Computed values

Formula & Symmetry & Theory & Unit-cell volume (12 atoms) [Å³] \\
\hline
orthorhombic RuNiCo₂Si₈ & Pmm2 & MACE-MPA-0 (machine-learned potential) & 163.5 \\